DFT results

crystal; space group; system; theory; remark; result
Ba2C; P4/mmm; -; DFT (r2SCAN); -; states at the Fermi level 0.69 per eV per atom
rhombohedral SrClBr; R-3m, No. 166; +1% biaxial strain in the (11-20) plane; DFT (r2SCAN); -; "lowest optical phonon at the zone centre (negative if imaginary) 59.71 cm⁻¹; mean electronic relative permittivity 2.917; long-wavelength refractive index (mean over directions) 1.708"
CdSc2Se4; Fd-3m; Li on Cd's site; r²SCAN+rVV10 with HSE06 band edges; -; "transition level above valence band (0/-1) 0.04 eV; transition level below conduction band (0/-1) 1.31 eV"
3R-WS₂; R3m, No. 160; n-type carriers; PBEsol on HSE06 bands with spin–orbit coupling; "The mobility isn't shown to be converged with the carriers' mesh of wavevectors; Its two meshes differ by a factor of 1.5 or more, so the mobility and what follows from it may be far off; The power factor isn't converged with the carriers' mesh of wavevectors"; "effective density of states at 300 K 3.2 ×10¹⁹ per cm³; modelled Seebeck coefficient at 1e18 per cm3 at 300 K -430 μV/K; modelled highest power factor at 300 K 120 μW/(cm K²); electronic permittivity 10.0; static permittivity 10.1"
amorphous silicon oxynitride (SiO₀.₈₃₉N₀.₇₇₄); -; -; r²SCAN+rVV10; a learned potential made the glass; "electronic dielectric constant 3.14; static dielectric constant 6.44"
cubic CaFeH₃; Pm-3m, No. 221; -; DFT (r2SCAN); -; bulk modulus 103 GPa
monoclinic C₁₄H₁₂CdN₆O₂S₂; P2₁/c, No. 14; -; hybrid DFT (HSE06); -; computed band gap 3.41 eV
monoclinic PuO₂(SO₄); P2₁/c, No. 14; -; DFT (r2SCAN); -; "hole mass (at 8° from a) 12 m_e; hole mass (along b) 23 m_e; hole mass (at 8° from the normal to the ab plane) 48 m_e"
monoclinic ordered Sb₂Se₂Te₀.₅S₀.₅; C2/m, No. 12; -; BEEF-vdW; -; volume 30.2 Å³/atom
monoclinic BaPdGa; C2/m, No. 12; -; DFT (r2SCAN); -; "plasma frequency 3.48 eV; rms Fermi velocity 4.91 ×10⁵ m/s; resistivity times mean free path 21.8 ×10⁻¹⁶ Ω m²; lowest plasma frequency 2.20 eV; highest plasma frequency 4.79 eV; resistivity times mean free path along best axis 13.1 ×10⁻¹⁶ Ω m²"
orthorhombic ZrNiBi; Cmcm, No. 63; nanosheet, 1 layer; r²SCAN+rVV10; -; formation energy -0.35 eV/atom
AgSn2; I4/mcm; -; DFT (r2SCAN); -; "width of hyperbolic range 0.00 eV; mean interband ε2 from 800 to 2500 nm 68"